BiCu$_2$LiS$_4$ [I-42m, No. 121], -0.75% equibiaxial strain in (001) | PET-MAD-S 1.6 (machine-learned potential) | lowest Γ-point phonon frequency excluding acoustic modes (imaginary reported as negative): 72.39 1/cm
Ga$_3$Ir$_2$Ba$_3$ [Cmcm, No. 63] | r2SCAN meta-GGA | average net Bader charge per Ba atom: 1.13 e | average net Bader charge per Ir atom: -1.51 e | average net Bader charge per Ga atom: -0.13 e
thallium hexachlorostannate (Tl$_2$SnCl$_6$) [Fm-3m, No. 225] | r²SCAN+rVV10 | theoretical band gap: 2.81 eV
Pt$_2$SrAs$_2$ [P2$_1$/c, No. 14] | r2SCAN meta-GGA | density: 10.42 g/cm3 | signed distance to the hull of all other phases (positive above): 63 meV/atom | atomization energy per atom: 4.63 eV atom⁻¹ | density of states at the Fermi energy: 0.56 per eV per atom
SnPtRuMg [Pmmm, No. 47] | r2SCAN meta-GGA | ρ × λ (worst axis): 21.4 ×10⁻¹⁶ Ω m² | current spin polarisation P: -7 %
Ca$_2$SrN$_2$ [P-3m1, No. 164] | r2SCAN meta-GGA | hole effective mass in the ab plane: 1.4 m0 | hole effective mass along the c axis: 2.8 m0
trigonal SiO$_2$(01-11) on an AlInAs$_2$(100) [zincblende (110)] substrate | r²SCAN+rVV10 | shortest nearest-neighbor distance across the interface: 1.72 Å
TaN contact to β-Ga$_2$O$_3$(001) | r²SCAN with HSE06 band edges (remark: this method failed its lab check) | electron Schottky barrier: -0.03 eV | hole Schottky barrier: 4.22 eV
copper(II) molybdate-III, -3% equibiaxial strain in (010) | DFT (PBEsol) (remark: not the ground state) | theoretical band gap: 0.00 eV
Pb$_2$UTeO$_8$ [P2$_1$/c, No. 14], (001) facet, d$_{slab}$ = 7.9 Å | HISS | surface EA: 2.67 eV
bixbyite indium sesquioxide, complex formed by substitutional Al on the In site and substitutional C on the O site | r2SCAN meta-GGA (remark: Al_In–C_O(+6) may not be converged) | (6+/4+) transition level above the valence band: 0.66 eV
Pd$_8$Si$_2$Bi [C2/m, No. 12] | r2SCAN meta-GGA | K$_0$: 148 GPa